First-principles data

| compound | space group | functional | result |
|---|---|---|---|
| ZrVNi2Ge4 | P4mm, #99 | PBEsol+DMFT | linear specific heat coefficient γ 26.296 mJ/(mol K²) |
| La2RhGa3 | Fmmm, #69 | r2SCAN | E_above_hull 77 meV atom⁻¹; E_coh per atom 4.41 eV/atom; N(EF) 0.67 per eV per atom; γ_bare 9.42 mJ/(mol K²); volumetric mass density 7.01 g/cc |
| Y5PdTe4 | I4/m | r2SCAN+rVV10 | E_above_hull 30 meV atom⁻¹; E_coh per atom 5.03 eV/atom; N(EF) 0.61 per eV per atom; γ_bare 14.3 mJ/(mol K²); volumetric mass density 6.22 g/cc; energy of formation including the spin-orbit interaction -1.406 eV/atom |
| La6Al7 | R-3m | r2SCAN | E_above_hull 66 meV atom⁻¹; E_coh per atom 4.17 eV/atom; N(EF) 0.57 per eV per atom; γ_bare 17.6 mJ/(mol K²); volumetric mass density 5.17 g/cc |
| Bi2GeSe4 | R-3m, #166 | r2SCAN+rVV10 | heat capacity at constant volume (50 K) 93.1 J/(mol K); heat capacity at constant volume (100 K) 144.2 J/(mol K); heat capacity at constant volume (200 K) 165.9 J/(mol K); heat capacity at constant volume (298 K) 170.8 J/(mol K); heat capacity at constant volume (600 K) 173.6 J/(mol K); heat capacity at constant volume (1000 K) 174.3 J/(mol K) |
| HfTiAu10Zn8 | I4/mmm, #139 | PBEsol+DMFT | linear specific heat coefficient γ 30.12 mJ/(mol K²) |
| TiSe | Cmme, #67 | PBEsol+DMFT | linear specific heat coefficient γ 3.274 mJ/(mol K²) |
| SrPdAs | P-6m2, #187 | PBEsol+DMFT | linear specific heat coefficient γ 3.624 mJ/(mol K²) |